1. RbSbS3 [P21]: HSEsol theoretical smallest direct band-gap energy Eg,dir 2.56 eV, theoretical energy gap including spin-orbit interaction 2.43 eV, calculated density 3.46 g/cm3, decomposition energy ΔEd (compound minus competing phases) 42 meV atom⁻¹
2. trigonal Al2PSb [P3m1], P = 1 GPa: PBEsol relative volume variation -1.465 %
3. orthorhombic mercuric iodide [Pnma]: a calculation of effective masses (r2SCAN on HSE06+D3's structure, without spin-orbit coupling) average hole effective mass 1.54 m0, conduction-band density of states effective mass 0.24 m0, smallest principal value of the conduction-band effective mass tensor 0.20 m0, electron effective mass in the heaviest direction 0.30 m0, splitting between the lowest and next conduction bands at the conduction band minimum 0.26 eV, density of states effective mass of holes mdh 3.17 m0; vs experimental value: HgI2 (phase not stated): hole mass 1.025 m_e (in the basal plane, polaron mass, at 5 K or lower, cyclotron resonance), electron mass 0.39 m_e (along c, polaron mass, at 5 K or lower, cyclotron resonance)
4. NbMoRhAl [P4mm]: r2SCAN calculated density 8.582 g/cm3, average nearest-neighbor distance ⟨dNN⟩ 2.680 Å, lattice parameter a 3.179 Å, lattice constant c 6.103 Å, Mo-site bond length averaged over the 13 nearest neighbours 2.869 Å
5. SrCoB [P4/nmm]: r2SCAN+rVV10 E_form -0.22 eV per atom
6. cubic CsPbCl3 [Pm-3m]: vdW-DF2 theoretical lowest direct band-gap energy E_dir 2.399 eV
7. rhombohedral PdZrSe2S2 [R-3m], non-spin-polarized: r2SCAN+rVV10 K0 38 GPa
8. tetragonal InGa2AlP4 [P-4m2]: PBEsol softest optical mode frequency at q = 0 (negative if unstable) 69.42 cm⁻¹, average lattice thermal conductivity at 300 K 31.53 W/mK, lattice thermal conductivity perpendicular to the c axis at 300 K 35.66 W/mK, κL,c(300 K) 23.29 W/mK, lattice thermal conductivity (κxx + κyy + κzz)/3 at 300 K with one isotope per element 32.22 W/mK